First-principles data

## Mg4WSiO8 (space group P3m1)
PET-OMat-S (machine-learned potential) results
unit cell volume: 163.3 Å³
number of atoms in the cell: 14
volume per atom: 11.67 Å³

## Fe2MnGa (space group Immm)
DFT (r2SCAN) results
unit cell volume: 102.5 Å³
number of formula units Z: 2